B4 C2 Cr5 [Cmmm, orthorhombic] by PBE → volume of the unit cell (Z = 2) 177.1 Å³
Co3 Fe2 Ir7 [Cmmm, orthorhombic] by HSEsol → conventional cell volume (24 atoms) 316.0 Å³
Cu6CmO8Cl [Fm-3m] by r2SCAN → unit cell volume (64 atoms) 792.3 Å³
Pb3 S3 Se1 Zn1 [P3m1, trigonal] by PBEsol → cell volume (Z = 1) 236.7 Å³, volume per atom 29.59 Å³
α-MnS [Fm-3m] by HSEsol → cell volume V (8 atoms) 136.7 Å³
Ag1 Ba1 Gd1 Te3 [Cmcm, orthorhombic] by r²SCAN+rVV10 → cell volume V (24 atoms) 776.6 Å³, volume per atom 32.36 Å³
O10 Ta3 V1 [Pm, monoclinic] by r2SCAN → unit cell volume 187.1 Å³, number of formula units Z 1
vacancy-ordered double perovskite Rb2PtCl6 by WC → cell volume 958.1 Å³, number of atoms in the cell 36
Au1 In2 Sb1 [F-43m, cubic] by MACE-MPA-0 (machine-learned potential) → unit-cell volume 401.9 Å³, number of formula units Z 4
O9 Zr4 [P1, triclinic] by r2SCAN → cell volume 145.5 Å³, number of atoms in the cell 13, volume per atom 11.19 Å³
ordered ZnSe0.25Te0.75 [R3m, rhombohedral] by Stillinger-Weber (force field) → unit cell volume (hexagonal axes, 24 atoms) 646.1 Å³
Ag3 Al2 In1 Se6 [I-4, tetragonal] by HSE06 → unit cell volume (48 atoms) 1241 Å³
rock-salt CsCl [Fm-3m] by LDA → unit cell volume 310.4 Å³, number of formula units Z 4, volume per atom 38.80 Å³
Ba1 Ca1 Hf1 O6 Ti1 [F-43m, cubic] by RPBE → volume of the unit cell 547.4 Å³, number of formula units Z 4
Ag2 Ba1 Sb1 Sn1 [I4mm, tetragonal] by PBEsol → volume of the conventional unit cell 261.6 Å³, number of atoms in the cell 10, volume per atom 26.16 Å³
Al2 Fe7 [P-3m1, trigonal] by PBEsol → volume of the conventional unit cell (9 atoms) 102.0 Å³, volume per atom 11.34 Å³